| crystal | space group | theory | result |
|---|---|---|---|
| CaCl$_{6}$Sn | R-3, No. 148 | hybrid DFT (HSE06) | calculated minimum direct band gap 4.21 eV |
| rhombohedral KLaS$_{2}$ (0001) deposited on rhombohedral KNdS$_{2}$ (0001), fit 3 | - | r2SCAN+rVV10 | work per unit area to separate the interface into two free surfaces 1.28 J m-2; d$_{min}$ (film–substrate) 3.21 Å; interface dipole potential step ΔV -0.0353 eV |